C15 NbCr2, point defect Pb_{Cr}, 1 out of 16 by HISS → density of states within about 0.4 eV of the Fermi level 0.512 states/eV per atom